Y4Cu3Ag (Pmmm) | DFT (r2SCAN) | elastic stiffness C44: 33.1 GPa | elastic stiffness C55: 36.4 GPa | elastic stiffness C66: 36.0 GPa